First-principles data

r2SCAN run on CsCr3O8 in P-3m1 finished: magnetic moment per formula unit = 0.00 μB
vdW-DF run on Mn2CoPd in P-6m2 (remark: not the ground state) finished: magnetic moment per formula unit = 9.17 μB
HISS run on Fe2Ni3Pd4 in C2/m finished: magnetic moment per formula unit = 10.42 μB
r²SCAN+U run on Sc3CrO6 in No. 148 finished: magnetic moment per formula unit = 3.0 μB
RPBE run on CdI2-type CoI2 (remark: it relaxed far from the starting structure; in its own antiferromagnetic order) finished: magnetic moment per formula unit = 0.00 μB
r2SCAN run on Rb2Li5B7O14 in No. 40 finished: magnetic moment per formula unit = 0.00 μB
r2SCAN run on Magnéli phase V8O15 finished: magnetic moment per formula unit = 10.00 μB
LDA (VWN) run on KFeF3 in No. 123 finished: magnetic moment per formula unit = 0.00 μB